When holes in CdP2 in Pna21, #33 is calculated with r2SCAN with spin–orbit coupling, the Seebeck coefficient (1e+18 cm⁻³ doping, 600 K) is 666 μV K⁻¹, the Seebeck coefficient (1e+19 cm⁻³ doping, 600 K) is 469 μV K⁻¹, the Seebeck coefficient (1e+20 cm⁻³ doping, 600 K) is 284 μV K⁻¹ and the Seebeck coefficient (1e+21 cm⁻³ doping, 600 K) is 147 μV K⁻¹.
We ran HSE06 with spin–orbit coupling on holes in rhombohedral Sb2Se3 in R-3m, #166 and found that its Seebeck coefficient (1e+18 cm⁻³ doping, 600 K) is 143 μV K⁻¹, its Seebeck coefficient (1e+19 cm⁻³ doping, 600 K) is 263 μV K⁻¹ and its Seebeck coefficient (1e+20 cm⁻³ doping, 600 K) is 182 μV K⁻¹.
When electrons in BaSrZnAs2 in Cmc21 is calculated with HSE06 with spin–orbit coupling, the Seebeck coefficient (1e+18 cm⁻³ doping, 600 K) is -495 μV K⁻¹, the Seebeck coefficient (1e+19 cm⁻³ doping, 600 K) is -301 μV K⁻¹ and the Seebeck coefficient (1e+20 cm⁻³ doping, 600 K) is -127 μV K⁻¹.
We ran HSE06 with spin–orbit coupling on electrons in ZnAlAsS in R3m, #160 and found that its Seebeck coefficient (1e+18 cm⁻³ doping, 600 K) is -381 μV K⁻¹, its Seebeck coefficient (1e+19 cm⁻³ doping, 600 K) is -194 μV K⁻¹ and its Seebeck coefficient (1e+20 cm⁻³ doping, 600 K) is -84 μV K⁻¹.
We ran r2SCAN with spin–orbit coupling on electrons in double perovskite Ca2ScNbO6 and found that its Seebeck coefficient (1e+18 cm⁻³ doping, 600 K) is -716 μV K⁻¹, its Seebeck coefficient (1e+19 cm⁻³ doping, 600 K) is -519 μV K⁻¹, its Seebeck coefficient (1e+20 cm⁻³ doping, 600 K) is -330 μV K⁻¹ and its Seebeck coefficient (1e+21 cm⁻³ doping, 600 K) is -163 μV K⁻¹.
We ran HSE06 with spin–orbit coupling on holes in wurtzite SiC and found that its Seebeck coefficient (1e+18 cm⁻³ doping, 600 K) is 670 μV K⁻¹, its Seebeck coefficient (1e+19 cm⁻³ doping, 600 K) is 472 μV K⁻¹, its Seebeck coefficient (1e+20 cm⁻³ doping, 600 K) is 278 μV K⁻¹ and its Seebeck coefficient (1e+21 cm⁻³ doping, 600 K) is 113 μV K⁻¹.
We ran HSE06 with spin–orbit coupling on holes in Ca3Al2Ge2 in Immm and found that its Seebeck coefficient (1e+18 cm⁻³ doping, 600 K) is -2 μV K⁻¹, its Seebeck coefficient (1e+19 cm⁻³ doping, 600 K) is -2 μV K⁻¹, its Seebeck coefficient (1e+20 cm⁻³ doping, 600 K) is -2 μV K⁻¹ and its Seebeck coefficient (1e+21 cm⁻³ doping, 600 K) is -6 μV K⁻¹.
We ran r2SCAN with spin–orbit coupling on holes in NaNbS2 in P63/mmc, #194 (remark: The undoped crystal's own electrons and holes change the coefficient by 10 μV/K or more up to 10¹⁹ per cm³ at 900 K, and the second set's often at heavier doping and lower temperature too. Those values hang on the gap, and on giving electrons and holes the same relaxation time. r2SCAN usually makes a gap too narrow. HSE06 gives these bands a gap of 1.12 eV) and found that its Seebeck coefficient (1e+18 cm⁻³ doping, 600 K) is 521 μV K⁻¹, its Seebeck coefficient (1e+19 cm⁻³ doping, 600 K) is 329 μV K⁻¹, its Seebeck coefficient (1e+20 cm⁻³ doping, 600 K) is 149 μV K⁻¹ and its Seebeck coefficient (1e+21 cm⁻³ doping, 600 K) is 88 μV K⁻¹.
When electrons in MgCd2ZnO4 in Imma is calculated with HSE06 with spin–orbit coupling, the Seebeck coefficient (1e+18 cm⁻³ doping, 600 K) is -390 μV K⁻¹, the Seebeck coefficient (1e+19 cm⁻³ doping, 600 K) is -201 μV K⁻¹ and the Seebeck coefficient (1e+20 cm⁻³ doping, 600 K) is -64 μV K⁻¹.
We ran r2SCAN with spin–orbit coupling on electrons in 2H-CuAlO2 in P63/mmc, #194 and found that its Seebeck coefficient (1e+18 cm⁻³ doping, 600 K) is -566 μV K⁻¹, its Seebeck coefficient (1e+19 cm⁻³ doping, 600 K) is -369 μV K⁻¹ and its Seebeck coefficient (1e+20 cm⁻³ doping, 600 K) is -184 μV K⁻¹.
When holes in Ag2BeSiSe4 in I-4, #82 is calculated with HSE06 with spin–orbit coupling, the Seebeck coefficient (1e+18 cm⁻³ doping, 600 K) is 721 μV K⁻¹, the Seebeck coefficient (1e+19 cm⁻³ doping, 600 K) is 524 μV K⁻¹, the Seebeck coefficient (1e+20 cm⁻³ doping, 600 K) is 332 μV K⁻¹ and the Seebeck coefficient (1e+21 cm⁻³ doping, 600 K) is 158 μV K⁻¹.
When holes in Cu2GaAlSe2S2 in C2 is calculated with r2SCAN with spin–orbit coupling, the Seebeck coefficient (1e+18 cm⁻³ doping, 600 K) is 702 μV K⁻¹, the Seebeck coefficient (1e+19 cm⁻³ doping, 600 K) is 504 μV K⁻¹, the Seebeck coefficient (1e+20 cm⁻³ doping, 600 K) is 314 μV K⁻¹ and the Seebeck coefficient (1e+21 cm⁻³ doping, 600 K) is 157 μV K⁻¹.